Calculated properties

Nb10Ge6S [P-31m] by r²SCAN => net magnetic moment 0.00 μB/formula unit